Q: What does r²SCAN+rVV10 give for Au₂BaF₁₂ [P1, #1]?
A: The E_form is -1.74 eV atom⁻¹.

Q: What does DFT-PBEsol give for Al₄As₃Sb [R3m, #160] (+2% strain along [0001], no Poisson relaxation)?
A: The theoretical band gap Eg is 0.52 eV.

Task: estimate the r²SCAN+rVV10 result for PtY₄PTe₂ [P2/m, #10].
Answer: C46 17.4 GPa

Task: estimate the r²SCAN+rVV10 result for Rb2PdMoS4 [Fddd].
Answer: mean atoms-in-molecules (AIM) charge on Rb 0.84 e, mean atoms-in-molecules (AIM) charge on Pd 0.07 e, mean atoms-in-molecules (AIM) charge on Mo 1.48 e and mean atoms-in-molecules (AIM) charge on S -0.80 e

Q: What does DFT (r2SCAN) give for Ba2MnNbS6 [Fm-3m]?
A: The mean Bader basin volume V_Bader of Ba is 26.0 Å³, the mean Bader basin volume V_Bader of Mn is 9.7 Å³, the mean Bader basin volume V_Bader of Nb is 11.8 Å³ and the mean Bader basin volume V_Bader of S is 25.9 Å³.

Q: What does DFT (r2SCAN) give for V_Ti in anatase (titania)?
A: The metastable (-2/-1) level relative to the valence band maximum is 1.21 eV, the metastable (-3/-2) level relative to the valence band maximum is 1.27 eV and the metastable (-4/-3) level relative to the valence band maximum is 0.42 eV.

Q: What does HSE06 with spin-orbit coupling where it matters, at 300 K give for AlGaGeSiAs₂ [P6₃mc, #186]?
A: The density of states effective mass for electrons mde with the HSE06 hybrid functional is 2.65 m0.

Task: estimate the hybrid DFT (HSE06) result for AuRbO (110) [I4/mmm, #139] (Rb₂AuO₂-terminated, with 2 Au beneath, from the bulk band edges).
Answer: surface ionization potential (IP) 4.08 eV

Q: What does DFT (r2SCAN) give for InHf₄MgN₂ [P6̄m2, #187]?
A: The R at λ = 450 nm is 53 %, the R at λ = 550 nm is 48 %, the R at λ = 633 nm is 50 % and the R at λ = 650 nm is 50 %.

Q: What does DFT (r2SCAN) give for Sn₆Ag₆Ca [Immm, #71]?
A: The worst-axis ρ0λ is 26.6 ×10⁻¹⁶ Ω m².

Task: estimate the DFT (r2SCAN) result for Zn₂MgSr [R3m, #160] (remark: doubtful).
Answer: free-carrier plasma energy in the c direction 3.771 eV

Task: estimate the DFT (r2SCAN) result for GaNiMg [Imma, #74].
Answer: mean Bader basin volume V_Bader of Mg 5.9 Å³, mean Bader basin volume V_Bader of Ni 18.1 Å³ and mean Bader basin volume V_Bader of Ga 19.2 Å³

Task: estimate the r²SCAN+D3(BJ)-ATM result for neutral V_Li in lithium hexafluorotitanate (Li₂TiF₆) [P3̄1m, #162] (27-atom supercell, referenced to the pure elements).
Answer: E_form 7.84 eV

Task: estimate the HSE06+D3 result for CH₃SiNO [Pnma, #62] ((001) biaxial strain, ε∥ = +2%, ε⊥ = 0).
Answer: theoretical minimum direct band gap 7.209 eV, strain energy per atom 0.202 meV per atom and mean biaxial stress (tension positive) 0.278 GPa

Task: estimate the HSE06 with spin–orbit coupling result for holes in ZnBa₂AsN [P2₁/m, #11].
Answer: Seebeck coefficient at 300 K and a carrier concentration of 1e+18 cm⁻³ 508 uV/K, Seebeck coefficient at 300 K and a carrier concentration of 1e+19 cm⁻³ 310 uV/K and Seebeck coefficient at 300 K and a carrier concentration of 1e+20 cm⁻³ 117 uV/K

Q: What does DFT (r2SCAN) give for SnPd₂Sc₂ [R3̄m, #166]?
A: The C_abs/V of a small sphere in water (400–700 nm) is 14 μm²/μm³ and the C_abs/V of a small sphere in water (700–1350 nm) is 4.4 μm²/μm³.

Task: estimate the DFT (r2SCAN) result for IrZr₂Si₂ [Immm, #71].
Answer: zirconium 4d occupation number per atom 3.2, zirconium 4d band centre (filled states only, Fermi level at zero) -2.32 eV, iridium 5d occupation number per atom 8.0, iridium 5d band centre (filled states only, Fermi level at zero) -3.63 eV, silicon 3p occupation number per atom 2.9 and silicon 3p band centre (filled states only, Fermi level at zero) -4.02 eV

Task: estimate the GW (G0W0@r²SCAN) result for ullmannite-type IrSbSe.
Answer: theoretical smallest valence-to-conduction band separation at the same k-point 1.98 eV, renormalisation factor Z at the valence-band maximum 0.78, quasi-particle pole strength at the conduction band bottom 0.80, theoretical band gap with SOC 1.67 eV and theoretical spin-orbit-corrected direct band-gap energy 1.89 eV

Q: What does DFT (r2SCAN) give for Pt₆Mg₈Sc [R3̄, #148]?
A: The B0 is 96 GPa.

Q: What does DFT (r2SCAN) give for Mn2GeO4 [P-42m]?
A: The magnetic moment per atom is 0.00 μ_B/atom.

Task: estimate the DFT (r2SCAN) result for Ir₃Ru₂La₈ [C2/m, #12].
Answer: density of electronic states at εF 0.53 per eV per atom

Task: estimate the hybrid DFT (HSE06) result for AlInCs₂Cl₆ [Fm3̄m, #225].
Answer: theoretical smallest valence-to-conduction band separation at the same k-point 3.98 eV and theoretical band gap with SOC 3.49 eV

Task: estimate the HSE06 with spin–orbit coupling result for Ge4SeS3 [P-1].
Answer: ratio of electrical conductivity to relaxation time at 900 K without doping 0.00078 ×10¹⁸ per Ω m s

Task: estimate the DFT (r2SCAN) result for AlGaNi₂Fe₂Ti₂ [P4̄m2, #115] (remark: metallic, and in good metals electrons carry most of the heat).
Answer: Pugh's ductility index (B/G) 1.78, speed of longitudinal sound waves 6.44 km s⁻¹, speed of sound (transverse waves) 3.65 km s⁻¹, Debye velocity 4.06 km s⁻¹, Debye characteristic temperature 521 K and minimum lattice thermal conductivity κ_min 1.4 W/m·K